Computed values

Au5CdAl2 in Immm, orthorhombic, start: PBEsol by G0W0@PBEsol → G0W0/PBEsol hot-electron lifetime at 2 eV 12.2 fs, hot-electron inelastic scattering length at 2 eV by G0W0 starting from PBEsol 11.9 nm, G0W0/PBEsol hot-hole lifetime at 2 eV 11.3 fs, hole inelastic mean free path at 2 eV (G0W0 on top of PBEsol) 7.9 nm, hot-electron inelastic scattering length at 5 eV by G0W0 starting from PBEsol 2.9 nm